First-principles data

Task: estimate the r2SCAN+U and HSE06 result for tetragonal MgFe(SeO4)2 (space group No. 119).
Answer: maximum effective transverse piezoelectric coefficient e31,f 0.37 C m⁻² and energy-harvesting figure of merit FOM_max 1.6 GPa

Q: What does r²SCAN give for rhombohedral tripotassium tetracyanocuprate (space group No. 161)?
A: The maximum effective transverse piezoelectric coefficient e31,f is 0.28 C m⁻² and the energy-harvesting figure of merit FOM_max is 1.8 GPa.